Simulation summary

Calculations on MgCd2SSe2 (space group P3m1) with RPA@r²SCAN yield a heat of formation of -0.99 eV/atom. With BEEF-vdW, we obtain for B3 Cs1 O5 (space group P212121) a heat of formation of -2.42 eV/atom. With r²SCAN+D4, we obtain for RbNa2H3 (space group Immm) a heat of formation of -0.29 eV/atom. Calculations on GdMnSbO6 (space group P312) with r²SCAN+U yield a heat of formation of -2.41 eV/atom. With r²SCAN+U, we obtain for Er7 Mn8 O24 (space group Pm) a heat of formation of -2.92 eV/atom. Calculations on Ag1 Au2 Co2 Zn2 (space group C2/m) with PBEsol (remark: doubtful: it relaxed to a cell whose proportions differ from the given one's by over 8%) yield a heat of formation of 0.01 eV/atom. With LDA, we obtain for Cd1 Ni1 Pb1 Rh1 (space group F-43m) a heat of formation of 0.05 eV/atom. With r2SCAN, we obtain for NaLi3MnN3 (space group R-3) a heat of formation of -0.53 eV/atom. With PBEsol, we obtain for Au1 Ba2 Cu1 O4 (space group P4/mmm) a heat of formation of -1.62 eV/atom. Calculations on Li3 N2 Ti1 (space group Ia-3) with r2SCAN yield a heat of formation of -0.95 eV/atom. With r2SCAN, we obtain for L12 Fe3Ge a heat of formation of -0.08 eV/atom. With PET-OMAD-S+D3(BJ) (machine-learned potential), we obtain for Ca1 Mg1 Te2 (space group P4/mmm) a heat of formation of -1.23 eV/atom. Calculations on C2ClNO (space group P-1) with r²SCAN+D3(BJ) yield a heat of formation of -0.10 eV/atom. Calculations on Al4 Mg8 Sr1 (space group I4/mmm) with r2SCAN yield a heat of formation of -0.08 eV/atom. With PBEsol, we obtain for Co4 Ga3 Mn1 (space group R-3m) a heat of formation of -0.28 eV/atom. With r²SCAN+rVV10, we obtain for In3 Se2 (space group R-3m) a heat of formation of -0.38 eV/atom. With r2SCAN, we obtain for Al10 Nb1 Ti1 (space group P312) a heat of formation of -0.22 eV/atom. With r2SCAN, we obtain for Ca1 Ir8 Y3 (space group R3m) a heat of formation of -0.80 eV/atom. Calculations on C1 Hf1 N4 Zr4 (space group Imm2) with r²SCAN+SOC (remark: doubtful: it includes the strain energy of another functional's geometry) yield a heat of formation of -1.79 eV/atom. Calculations on Nb3 Ta5 (space group P4/mmm) with HSE06 (remark: doubtful: it includes the strain energy of another functional's geometry) yield a heat of formation of 0.00 eV/atom. With r²SCAN+rVV10, we obtain for In1 S3 Sb1 (space group Pnma) a heat of formation of -0.56 eV/atom. Calculations on Pb1 Sn4 Te5 (space group I4/mmm) with r²SCAN+rVV10 yield a heat of formation of -0.32 eV/atom. With r2SCAN, we obtain for BaIrF6 (space group R-3) a heat of formation of -2.73 eV/atom. Calculations on Ir1 Mo1 V6 (space group Amm2) with r2SCAN yield a heat of formation of -0.33 eV/atom.